Computed values

vdW-DF run on potassium tantalum oxide (KTaO3) [Pm-3m, No. 221] finished: cell volume = 66.40 Å³, number of formula units Z = 1
GGA-PBEsol run on Y2HfScZn12 [P-6m2] finished: unit cell volume = 266.0 Å³, number of formula units Z = 1